r²SCAN run on Nb3Au in Pm-3n finished: mean linear thermal expansivity at 300 K = 7.779 ppm/K, Grüneisen parameter at 300 K = 1.946, heat capacity Cp at 300 K = 100.80 J/(mol K), S(298.15 K) = 152.80 J/(mol K)
PBEsol+DMFT run on Co2N in Pnnm finished: Sommerfeld coefficient = 14.751 mJ/(mol K²)
r²SCAN run on Zr6PtC4 in Cmcm finished: convex hull distance ΔE_hull = 0.0 meV atom⁻¹, E_coh per atom = 7.39 eV per atom, D(EF) = 0.29 per eV per atom, band value of the electronic specific heat coefficient = 7.6 mJ/(mol K²), mass per unit volume = 7.84 g/cm^3, E_form (SOC) = -1.005 eV per atom
r²SCAN run on Sc2AgAu4Al in R-3m finished: convex hull distance ΔE_hull = 48 meV atom⁻¹, E_coh per atom = 4.19 eV per atom, D(EF) = 0.46 per eV per atom, band value of the electronic specific heat coefficient = 8.64 mJ/(mol K²), mass per unit volume = 11.79 g/cm^3, E_form (SOC) = -0.682 eV per atom
r2SCAN, quasi-harmonic to first order, at constant pressure, with the electrons' part, if any run on Nd3PS3 in R3c finished: r2SCAN isobaric heat capacity at 300 K = 166.6 J/(mol K)
r2SCAN+rVV10 run on amorphous 28.6Ga2O3–57.1SnO2–14.3In2O3 (mol%) (remark: a learned potential made the glass) finished: vibrational entropy (300 K) = 2.39 k_B per atom, zero-point vibrational energy = 68.1 meV atom⁻¹
r²SCAN run on Mg3Rh5 in Cmmm finished: convex hull distance ΔE_hull = 75 meV atom⁻¹, E_coh per atom = 4.33 eV per atom, D(EF) = 0.97 per eV per atom, band value of the electronic specific heat coefficient = 18.24 mJ/(mol K²), mass per unit volume = 8.41 g/cm^3
r²SCAN run on 4H-SiC in P63mc finished: softest optical mode frequency at q = 0 (negative if unstable) = 200.3 cm⁻¹, mean linear thermal expansivity at 300 K = 2.297 ppm/K, linear thermal expansion coefficient perpendicular to the c axis at 300 K = 2.250 ppm/K, linear expansion coefficient α∥c at 300 K = 2.391 ppm/K, Grüneisen parameter at 300 K = 0.733, heat capacity Cp at 300 K = 26.66 J/(mol K); vs observed: linear thermal expansion coefficient = 4 10⁻⁶/K (4H), linear thermal expansion coefficient = 4.2 10⁻⁶/K (4H, in the basal plane), linear thermal expansion coefficient = 4.68 10⁻⁶/K (4H, along c), heat capacity = 27.6 J/(mol K) (4H, 298 K); SiC (phase not stated): Grüneisen parameter = 0.76 (300 K)
r²SCAN run on BaAu6Sb4 in P-6 finished: convex hull distance ΔE_hull = 75 meV atom⁻¹, E_coh per atom = 3.22 eV per atom, D(EF) = 0.36 per eV per atom, band value of the electronic specific heat coefficient = 9.3 mJ/(mol K²), mass per unit volume = 11.17 g/cm^3, E_form (SOC) = -0.244 eV per atom
r²SCAN run on Cm4NiRh3 in Pmm2 finished: convex hull distance ΔE_hull = 8 meV atom⁻¹, E_coh per atom = 5.17 eV per atom, D(EF) = 0.43 per eV per atom, band value of the electronic specific heat coefficient = 1.21 ×10⁻⁴ k_B/K per atom, mass per unit volume = 13.19 g/cm^3, total magnetization = 0.00 μB per formula unit
r²SCAN run on BaAu9Bi2 in R-3m finished: convex hull distance ΔE_hull = 11 meV atom⁻¹, E_coh per atom = 3.36 eV per atom, D(EF) = 0.34 per eV per atom, band value of the electronic specific heat coefficient = 9.5 mJ/(mol K²), mass per unit volume = 14.74 g/cm^3, E_form (SOC) = -0.223 eV per atom
r²SCAN run on Ti8In2C3N3 in P-3m1 finished: convex hull distance ΔE_hull = 20 meV atom⁻¹, E_coh per atom = 6.21 eV per atom, D(EF) = 0.35 per eV per atom, band value of the electronic specific heat coefficient = 13.0 mJ/(mol K²), mass per unit volume = 5.88 g/cm^3
r²SCAN run on Na2SnTeO6 in P21/c finished: molar heat capacity at constant volume at 50 K = 22 J/(mol K), molar heat capacity at constant volume at 100 K = 80 J/(mol K), molar heat capacity at constant volume at 200 K = 155 J/(mol K), molar heat capacity at constant volume at 298 K = 193 J/(mol K), molar heat capacity at constant volume at 600 K = 231 J/(mol K), molar heat capacity at constant volume at 1000 K = 243 J/(mol K)
r²SCAN run on SrAu4Al2 in I4/mmm finished: convex hull distance ΔE_hull = 67 meV atom⁻¹, E_coh per atom = 3.79 eV per atom, D(EF) = 0.31 per eV per atom, band value of the electronic specific heat coefficient = 5.11 mJ/(mol K²), mass per unit volume = 11.58 g/cm^3, E_form (SOC) = -0.569 eV per atom
r²SCAN run on Cu2ZnGeTe2S2 in Fmm2 finished: molar heat capacity at constant volume at 50 K = 68.0 J/(mol K), molar heat capacity at constant volume at 100 K = 129.6 J/(mol K), molar heat capacity at constant volume at 200 K = 175.2 J/(mol K), molar heat capacity at constant volume at 298 K = 187.2 J/(mol K), molar heat capacity at constant volume at 600 K = 196.8 J/(mol K), molar heat capacity at constant volume at 1000 K = 198.4 J/(mol K)
PBEsol+DMFT run on Pt2Fe3Si2 in C2/m finished: Sommerfeld coefficient = 135.66 mJ/(mol K²)
r2SCAN+rVV10 run on La6NSe3S2 in C2/m finished: convex hull distance ΔE_hull = 24 meV atom⁻¹, E_coh per atom = 5.91 eV per atom, D(EF) = 0.41 per eV per atom, band value of the electronic specific heat coefficient = 11.6 mJ/(mol K²), mass per unit volume = 6.25 g/cm^3
r2SCAN+rVV10 run on Ba3Mg2Cu2Sb4 in P-3m1 finished: molar heat capacity at constant volume at 50 K = 128 J/(mol K), molar heat capacity at constant volume at 100 K = 211 J/(mol K), molar heat capacity at constant volume at 200 K = 254 J/(mol K), molar heat capacity at constant volume at 298 K = 265 J/(mol K), molar heat capacity at constant volume at 600 K = 272 J/(mol K), molar heat capacity at constant volume at 1000 K = 274 J/(mol K)
r2SCAN+rVV10 run on CuAlTe2 in Pm finished: molar heat capacity at constant volume at 50 K = 44.4 J/(mol K), molar heat capacity at constant volume at 100 K = 70.0 J/(mol K), molar heat capacity at constant volume at 200 K = 88.8 J/(mol K), molar heat capacity at constant volume at 298 K = 94.4 J/(mol K), molar heat capacity at constant volume at 600 K = 98.4 J/(mol K), molar heat capacity at constant volume at 1000 K = 99.2 J/(mol K)
r²SCAN run on Sc2InN3 in P21/m finished: softest optical mode frequency at q = 0 (negative if unstable) = 114.8 cm⁻¹, mean linear thermal expansivity at 300 K = 8.350 ppm/K, Grüneisen parameter at 300 K = 1.854, heat capacity Cp at 300 K = 119.34 J/(mol K), S(298.15 K) = 111.00 J/(mol K)
PBEsol+DMFT run on A15 Mo3Al in Pm-3n finished: Sommerfeld coefficient = 4.412 mJ/(mol K²)
r²SCAN run on Ba2AuZn3In4 in P-4m2 finished: convex hull distance ΔE_hull = 62 meV atom⁻¹, E_coh per atom = 2.60 eV per atom, D(EF) = 0.46 per eV per atom, band value of the electronic specific heat coefficient = 10.9 mJ/(mol K²), mass per unit volume = 7.26 g/cm^3, E_form (SOC) = -0.449 eV per atom
r²SCAN run on Fe8Co2Zn in C2/m finished: convex hull distance ΔE_hull = 46 meV atom⁻¹, E_coh per atom = 4.44 eV per atom, D(EF) = 0.40 per eV per atom, band value of the electronic specific heat coefficient = 10.4 mJ/(mol K²), mass per unit volume = 8.12 g/cm^3
PBEsol+DMFT run on CuNb2O6, slab model of the (100) surface, thickness t ≈ 11 Å (ordered-cell indices), Se substitution at the outermost O sites finished: Sommerfeld coefficient = 5.202 mJ/(mol K²)